Calculated properties

Compound  Space group  Theory  Result
Ba3P2O2Se6  P-3m1  HSE06  unit cell volume (Z = 1) 365.9 Å³
Mn3 S1 Se2  Cmcm  r2SCAN+rVV10  unit cell volume (24 atoms) 445.4 Å³
AlB2-type calcium diboride  -  r²SCAN  unit cell volume 36.54 Å³; number of atoms in the cell 3
B2 C2 Lu1  P4/mbm  PET-MAD-S 1.6 (machine-learned potential)  unit cell volume (10 atoms) 97.73 Å³
CsCu3NiTe3  Pmm2  r2SCAN+rVV10  unit cell volume (Z = 1) 192.1 Å³
As1 O4 P1  Pnma  SevenNet-l3i5+D3(BJ) (machine-learned potential)  unit cell volume (24 atoms) 302.4 Å³
Cs1 I1 Te3  P2₁  r²SCAN  unit cell volume 3683 Å³; number of formula units Z 16
silver antimonide (Ag₃Sb)  Pm-3m  PET-MAD-S 1.6 (machine-learned potential)  unit cell volume 77.13 Å³; number of atoms in the cell 4
intermetallic Ti₄PdHg  P4/mmm  HSE06  unit cell volume 101.6 Å³; number of formula units Z 1; volume per atom 16.94 Å³
As1 O1 Se1  I4/mmm  MACE-MPA-0 (machine-learned potential)  unit cell volume (12 atoms) 204.5 Å³
Ge1 Hf3 Si2 Ta3  P-62m  PET-OMat-S (machine-learned potential)  unit cell volume 161.3 Å³; number of formula units Z 1; volume per atom 17.93 Å³
HfSnO4  I41/a  MACE-MPA-0+D3(BJ) (machine-learned potential)  unit cell volume 274.5 Å³; number of formula units Z 4; volume per atom 11.44 Å³
C2 Hf2 Ta1 Te1  P-3m1  r²SCAN  unit cell volume 92.04 Å³; number of atoms in the cell 6
barium titanium oxide (Ba₃Ti₂O₇)  I4/mmm  PBEsol  unit cell volume (Z = 2) 338.2 Å³; volume per atom 14.09 Å³
intermetallic HfFe₃Al₂  P-3m1  r²SCAN  unit cell volume (Z = 1) 82.92 Å³; volume per atom 13.82 Å³
barium palladium gallium antimonide (BaPd₂GaSb)  P4/nmm  PET-OMAD-S (machine-learned potential)  unit cell volume 222.5 Å³; number of atoms in the cell 10